Ag8ReSb7Te16 (R-3m) was studied in LDA, where its unit cell volume (hexagonal axes) equals 2460 Å³ and its number of atoms in the cell equals 96.
Within LDA, Mg5TiAl2 (C222) (remark: doubtful) is found to have a unit cell volume of 307.4 Å³ and a number of atoms in the cell of 16.